Computed values

Cs<sub>2</sub>Au<sub>2</sub>VTe<sub>4</sub> (space group C222, No. 21); r²SCAN+rVV10; magnetisation 0.038 T; spin polarisation at Fermi level 100 %
CuMn<sub>2</sub>Ti<sub>3</sub>(PO<sub>4</sub>)<sub>6</sub> (space group P1, No. 1); r²SCAN+U; elastic constant (C11) 191 GPa; elastic constant (C12) 110 GPa; elastic constant (C13) 80.5 GPa; elastic constant (C22) 175 GPa; elastic constant (C23) 99.2 GPa; elastic constant (C33) 198 GPa
Li<sub>2</sub>PbO<sub>3</sub> (space group C2/c, No. 15); r2SCAN meta-GGA; nearest neighbours (Li–O) 2.14 Å; nearest neighbours (Pb–O) 2.15 Å
orthorhombic Sm<sub>2</sub>TiO<sub>5</sub>; r2SCAN meta-GGA (remark: 4f levels left out); energy above hull 0.0 meV/atom; density 6.25 g/cm³
PdCu<sub>4</sub>Ge (space group C2/m, No. 12); r2SCAN meta-GGA; permittivity at 633 nm (ε1) -10; permittivity at 633 nm (ε2) 12
TaRhP(100) surface (space group Pnma, No. 62), terminated by Ta over Rh; r2SCAN meta-GGA; work function 3.89 eV
CuP<sub>10</sub> (space group P-1, No. 2), neutral vacancy on the phosphorus sublattice (V<sub>P</sub>), P-rich chemical potentials, position 2i, (x, y, z) = (0.05, 0.32, 0.92); r²SCAN+rVV10; unrelaxed formation energy 2.97 eV; change of net moment 1 μB
La<sub>3</sub>AgIn<sub>3</sub> (space group C2/m, No. 12); r2SCAN meta-GGA; nearest neighbours (Ag–In) 2.81 Å; nearest neighbours (In–In) 2.91 Å; nearest neighbours (La–In) 3.33 Å; nearest neighbours (La–Ag) 3.34 Å
CdIn<sub>4</sub>P<sub>4</sub>S (space group R3m, No. 160); r2SCAN meta-GGA; powder d 56.3 pm/V; largest d with pump and harmonic polarised alike 78.3 pm/V; Miller ratio 0.120 pm/V
GaAlO<sub>3</sub> (space group R32, No. 155), neutral vacancy on the oxygen sublattice (V<sub>O</sub>), lattice site 9e, (x, y, z) = (0.71, 0, 0.5), at the O-rich chemical potential; r2SCAN meta-GGA; unrelaxed formation energy 6.23 eV; change of net moment 0.0 μB
Fe<sub>7</sub>Ti<sub>3</sub>O<sub>15</sub> (space group Cc, No. 9); HSE06 hybrid DFT; calculated band gap 1.33 eV
RbCoScS<sub>3</sub> (space group P2<sub>1</sub>/m, No. 11); r2SCAN meta-GGA; distance to the next valence band of its spin 0.00 eV
Zn<sub>3</sub>Sr/a-HfO<sub>2</sub> interface; r2SCAN meta-GGA (remark: a learned potential made the glass); work function of the parted electrode 2.490 eV; unrelaxed work of separation 1.767 J/m²
P<sub>2</sub>SSe<sub>2</sub> (space group C2/m, No. 12); rVV10 (remark: doubtful: the gap is so narrow that the bands may be inverted); hole mass (harmonic mean over directions) 0.336 m_e
Ca<sub>3</sub>Cu<sub>2</sub>O<sub>5</sub> (space group Immm, No. 71); r2SCAN meta-GGA; vibrational free energy (50 K) 56 meV/atom; vibrational free energy (100 K) 54 meV/atom; vibrational free energy (200 K) 45 meV/atom; vibrational free energy (298 K) 27 meV/atom; vibrational free energy (600 K) -65 meV/atom; vibrational free energy (1000 K) -245 meV/atom
Mo2Ni6Cu (space group P42/mnm); r2SCAN meta-GGA; absorption of a small sphere in water (400 to 700 nm) 6.9 μm²/μm³; absorption of a small sphere in water (700 to 1350 nm) 2.6 μm²/μm³